Simulation summary

Compound  Space group  Functional  Result
La$_{4}$Au$_{2}$O  Fd$\bar{3}$m, #227  r²SCAN+rVV10  cell volume 2835 Å³; number of formula units Z 16
LiMg$_{2}$Zn  Fm$\bar{3}$m, #225  r2SCAN meta-GGA  cell volume (Z = 4) 283.2 Å³; volume per atom 17.70 Å³
SrFeRuO$_{6}$  P312, #149  r²SCAN+U  cell volume (Z = 1) 117.8 Å³
BiTe2  C2/m  rVV10  cell volume (Z = 8) 874.0 Å³
Mn$_{2}$NiZnC  P4/mmm, #123  PET-OMat-S (machine-learned potential)  cell volume 55.30 Å³; number of formula units Z 1; volume per atom 11.06 Å³
SiSe (silicon monoselenide)  Cmc2$_{1}$, #36  rev-vdW-DF2  cell volume 194.0 Å³; number of formula units Z 4; volume per atom 24.25 Å³
ordered chalcopyrite zinc tin phosphide  -  DFT (PBEsol)  cell volume 356.5 Å³; number of formula units Z 4
BaCuCl4  Cmc21  r²SCAN+rVV10  cell volume (Z = 4) 575.5 Å³